{"compound": "LiPdScSn", "space_group": "F-43m, no. 216", "method": "r²SCAN", "cell volume [Å³]": 273.9, "number of atoms in the cell": 16}
{"compound": "Co3Ni2Si5", "space_group": "P4/mmm", "method": "r²SCAN", "unit cell volume [Å³]": 105.5, "number of formula units Z": 1}
{"compound": "CaPb4Te5", "space_group": "I4/mmm, no. 139", "method": "PBEsol", "unit cell volume [Å³]": 662.2, "number of atoms in the cell": 20}
{"compound": "HgPbSe2", "space_group": "P3m1, no. 156", "method": "RPBE", "unit cell volume (Z = 1) [Å³]": 149.2}